Computed values

Ca2GaIrO6 [C2/m, No. 12] | r²SCAN | formation energy relative to the convex hull 51 meV/atom | cohesive energy 5.26 eV per atom | ρ_calc 6.46 g/cm³ | formation enthalpy with spin-orbit coupling -2.156 eV per atom
La6PtBr10 [P-1, No. 2] | r²SCAN+rVV10 | formation energy relative to the convex hull 19 meV/atom | cohesive energy 4.71 eV per atom | ρ_calc 5.40 g/cm³ | formation enthalpy with spin-orbit coupling -1.980 eV per atom
Zn2MnPuO6 [C2/c, No. 15] | r²SCAN+U | formation energy relative to the convex hull 176 meV/atom | ρ_calc 7.03 g/cm³
K6NiCl8 [Fm-3m, No. 225] | r²SCAN+U+rVV10 | formation energy relative to the convex hull 32 meV/atom | ρ_calc 2.09 g/cm³